Ca3YAu4 (space group #229) / r2SCAN meta-GGA / electronic density of states N(E_F) with SO coupling 0.60 per eV per atom
Cs3Ru2Cl9 (space group #194), 99Ru Mössbauer parameters / r²SCAN+rVV10 / Ru isomer shift relative to Ru metal -0.60 mm/s / ruthenium nuclear quadrupole coupling e²Qq 1.36 mm/s / EFG V_zz (Ru) 17.6 ×10²¹ V/m² / quadrupole asymmetry parameter for ruthenium 0.00